DFT results

La11Ag4Al9 (Cmmm) was studied in r²SCAN, where its principal EFG component V_zz at the Ag site equals 13.5 ×10²¹ V/m² and its η_Q(Ag) equals 0.46.